DFT results

[HSE06] zinc blende CdSe (space group F-43m, cubic): hole Fermi surface complexity factor (HSE06) = 1.9, minimum effective mass of holes over all directions at the HSE06 level = 0.70 m0, mh* in the heaviest direction (HSE06) = 0.70 m0, min[E_VB1(k) − E_VB2(k)] for the top two valence bands near the VBM (HSE06) = 0.00 eV, assured hole Fermi surface complexity factor (HSE06) = 1.9, assured DOS mass md* for holes from HSE06 = 1.06 m0